DFT (LDA) predicts that Ba2Y2LiAg3 (I4mm) has a unit cell volume (Z = 2) of 417.2 Å³.